Calculated properties

With r2SCAN, we obtain for CA2 in C2/c, No. 15 (at a temperature of 300 K) a frequency at which the normalised accumulated lattice thermal conductivity reaches 50% of 84 cm⁻¹ and a frequency at which the normalised accumulated lattice thermal conductivity reaches 90% of 288 cm⁻¹.